When Ga$_2$AlP$_3$ [I-4m2, no. 119] is calculated with PET-OMat-S (machine-learned potential), the cell volume V (12 atoms) is 250.5 Å³ and the volume per atom is 20.87 Å³.
We ran PET-OMat-S (machine-learned potential) on Hf$_3$Ta$_2$Ga$_3$ [P6$_3$/mcm, no. 193] and found that its cell volume V is 297.9 Å³, its number of formula units Z is 2 and its volume per atom is 18.62 Å³.
We ran EAM (force field) on PtAg$_{15}$ [P-6m2, no. 187] and found that its cell volume V is 270.9 Å³ and its number of formula units Z is 1.
When CaO is calculated with GGA-PBE, the cell volume V (Z = 4) is 114.4 Å³.
When MgLiCuSnS$_4$ [I-4, no. 82] is calculated with GGA-PBEsol, the cell volume V is 335.0 Å³ and the number of atoms in the cell is 16.
We ran r²SCAN on MgCu3O4 [P3m1] and found that its cell volume V (8 atoms) is 91.02 Å³ and its volume per atom is 11.38 Å³.
When Pb2MoWO8 [I-4] is calculated with vdW-DF2, the cell volume V (24 atoms) is 397.0 Å³ and the volume per atom is 16.54 Å³.
When PmTb3S6 [P21/m] is calculated with r²SCAN, the cell volume V (Z = 2) is 476.8 Å³ and the volume per atom is 23.84 Å³.
We ran GGA-PBE on LuTl$_3$ [Pm-3m, no. 221] and found that its cell volume V is 107.6 Å³, its number of atoms in the cell is 4 and its volume per atom is 26.89 Å³.
We ran r²SCAN on Ba3Ag2In [Cmmm] and found that its cell volume V (Z = 2) is 428.3 Å³ and its volume per atom is 35.69 Å³.
We ran r²SCAN on ScPt2Sn [Fm-3m] and found that its cell volume V is 283.5 Å³ and its number of atoms in the cell is 16.
We ran MACE-MPA-0 (machine-learned potential) on Na$_2$YAgBr$_6$ [R3, no. 146] and found that its cell volume V (hexagonal axes, Z = 3) is 1011 Å³.
When Rb [Im-3m] is calculated with r²SCAN, the cell volume V is 190.0 Å³ and the number of atoms in the cell is 2.
We ran r2SCAN+rVV10 on MoS3 [P21/m] and found that its cell volume V is 164.5 Å³ and its number of formula units Z is 2.
We ran GGA-PBE on EuIr$_2$Ge$_2$ [I4/mmm, no. 139] and found that its cell volume V is 186.5 Å³ and its number of atoms in the cell is 10.
We ran PET-MAD-S 1.6+D3(BJ) (machine-learned potential) on GeHfSiN$_4$ [P2$_1$/m, no. 11] and found that its cell volume V (14 atoms) is 178.7 Å³ and its volume per atom is 12.76 Å³.